Task: estimate the HLE17 result for rhombohedral Ni3O8 (R-3, #148).
Answer: magnetic moment per formula unit 4.00 μB

Task: estimate the PBE result for cubic Fe3Si (Pm-3m, #221).
Answer: magnetic moment per formula unit 6.24 μB

Q: What does r2SCAN give for orthorhombic Ni6B5 (Pnma, #62)?
A: The magnetic moment per formula unit is 0.00 μB.

Q: What does PBEsol give for cubic BaSrRuHfO6 (F-43m, #216) (remark: another spin order may be lower)?
A: The magnetic moment per formula unit is 2.0 μB.

Q: What does r2SCAN give for tetragonal Cu2In3Al (P-4m2, #115)?
A: The magnetic moment per formula unit is 0.00 μB.

Q: What does r2SCAN+rVV10 give for tetragonal ZnBe4Se5 (I-4, #82)?
A: The magnetic moment per formula unit is 0.00 μB.

Task: estimate the vdW-DF-C09 result for rhombohedral CuNiO2 (R-3m, #166).
Answer: magnetic moment per formula unit 0.95 μB

Task: estimate the r2SCAN result for rhombohedral Rb2Sn2O3 (R-3m, #166).
Answer: magnetic moment per formula unit 0.00 μB

Task: estimate the r2SCAN result for CsIrPoO6 (Imma).
Answer: magnetic moment per formula unit 0.00 μB

Q: What does r2SCAN give for cubic Yb3AlN (Pm-3m, #221) (remark: the magnetic order is undecided)?
A: The magnetic moment per formula unit is 0.00 μB.

Task: estimate the HSE06 result for orthorhombic MnPt3Pd (Imm2, #44) (remark: not the ground state).
Answer: magnetic moment per formula unit 5.84 μB

Q: What does PBE give for rock-salt GdN?
A: The magnetic moment per formula unit is 7.00 μB.

Q: What does AM05 give for cubic Sr2RuBiO6 (Fm-3m, #225) (remark: not the ground state)?
A: The magnetic moment per formula unit is 3.00 μB.

Task: estimate the rev-vdW-DF2 result for VSeTe (P-3m1) (remark: another spin order may be lower).
Answer: magnetic moment per formula unit 0.83 μB

Q: What does HSE06 give for monoclinic Na3Fe5O9 (C2/c, #15)?
A: The magnetic moment per formula unit is 0.00 μB.

Task: estimate the r2SCAN result for EuZn2PAs (P3m1) (remark: another spin order may be lower).
Answer: magnetic moment per formula unit 7.00 μB

Task: estimate the PBEsol result for tetragonal RuCo2GeSi2 (P4mm, #99) (remark: another spin order may be lower).
Answer: magnetic moment per formula unit 0.72 μB

Task: estimate the HSE06 result for orthorhombic MnFe3PtPd (Pmm2, #25) (remark: another spin order may be lower).
Answer: magnetic moment per formula unit 13.95 μB

Task: estimate the r2SCAN+U result for trigonal MnFeSc2O6 (P321, #150) (remark: the magnetic order is undecided).
Answer: magnetic moment per formula unit 3.0 μB

Task: estimate the r2SCAN result for orthorhombic Pt2Be (Pnma, #62).
Answer: magnetic moment per formula unit 0.00 μB

Task: estimate the r2SCAN+rVV10 result for orthorhombic LaWO5 (Cmcm, #63).
Answer: magnetic moment per formula unit 0.00 μB

Q: What does r2SCAN+rVV10 give for trigonal TlCu4Br5 (P3m1, #156)?
A: The magnetic moment per formula unit is 0.00 μB.

Task: estimate the r2SCAN result for monoclinic Cd2Ge2As3P (C2, #5).
Answer: magnetic moment per formula unit 0.00 μB

Task: estimate the r2SCAN+U result for triclinic Nd4NiMn3O12 (P-1, #2) (remark: 4f moments left out).
Answer: magnetic moment per formula unit 13.0 μB

Task: estimate the r2SCAN result for rhombohedral Sc2Fe3Rh (R-3m, #166).
Answer: magnetic moment per formula unit 6.60 μB

Q: What does r2SCAN+rVV10 give for monoclinic Cs2In2Sb3 (C2/m, #12)?
A: The magnetic moment per formula unit is 0.00 μB.

Task: estimate the r2SCAN result for monoclinic Mn2Fe2PdNi (P2/m, #10) (remark: another spin order may be lower).
Answer: magnetic moment per formula unit 14.35 μB

Task: estimate the PBEsol result for tetragonal YAu2Si2 (I4/mmm, #139).
Answer: magnetic moment per formula unit 0.00 μB

Task: estimate the PBE result for monoclinic NiZrTa2O8 (P2, #3).
Answer: magnetic moment per formula unit 0.00 μB

Q: What does r2SCAN+rVV10 give for cubic AuCl (F-43m, #216)?
A: The magnetic moment per formula unit is 0.00 μB.

Task: estimate the r2SCAN+rVV10 result for rhombohedral Ge3Te4 (R-3m, #166).
Answer: magnetic moment per formula unit 0.00 μB

Task: estimate the PBE result for CsTa3Se6 (P31m).
Answer: magnetic moment per formula unit 0.00 μB